Computed values

When Sn5Pb2Ce3 (#65) is calculated with r²SCAN, the magnetic polarization J is 0.13 T and the spin polarization P at the Fermi energy is 17 %.